## ZrWRe (Imma)
DFT-r2SCAN results
cell volume V: 215.3 Å³
number of atoms in the cell: 12

## ScZrFe₄ (F-43m)
DFT-r2SCAN results
cell volume V: 353.5 Å³
number of formula units Z: 4
volume per atom: 14.73 Å³